[r²SCAN+U] NiFeGaO₄ [Imma, no. 74]: entropy of lattice vibrations at 50 K = 3.5 J/(mol K), entropy of lattice vibrations at 100 K = 21.0 J/(mol K), entropy of lattice vibrations at 200 K = 70.7 J/(mol K), entropy of lattice vibrations at 298 K = 117.6 J/(mol K), entropy of lattice vibrations at 600 K = 221.9 J/(mol K), entropy of lattice vibrations at 1000 K = 307.3 J/(mol K)
[r²SCAN] PtTi₃Se₆ [R3̄, no. 148]: energy above the convex hull = 94 meV/atom, energy of cohesion = 4.59 eV atom⁻¹, density of states at the Fermi level = 0.34 per eV per atom, unrenormalised electronic heat capacity coefficient = 8.1 mJ/(mol K²), theoretical density = 6.62 g/cm3, ΔE_f with SOC = -1.094 eV atom⁻¹